Computed values

Calculations on the potassium cerium thorium telluride K2CeThTe4 (P2/m, #10) with r2SCAN+rVV10 yield a cohesive energy of 4.34 eV/atom, a states at Fermi level of 0.70 per eV per atom, an unenhanced Sommerfeld coefficient of 13.12 mJ/(mol K²), a density of 5.42 g/cm³ and a formation energy with spin-orbit coupling of -1.513 eV/atom.

With r2SCAN+U, we obtain for BaCr(AsO4)2 (C2/m, #12) a vibrational entropy (50 K) of 23 J/(mol K), a vibrational entropy (100 K) of 70 J/(mol K), a vibrational entropy (200 K) of 163 J/(mol K), a vibrational entropy (298 K) of 241 J/(mol K), a vibrational entropy (600 K) of 415 J/(mol K) and a vibrational entropy (1000 K) of 558 J/(mol K).